DFT (r2SCAN) gives tetragonal KLi$_{2}$SbS$_{4}$ (I$\bar{4}$2m) an enthalpy of formation of -1.03 eV per atom.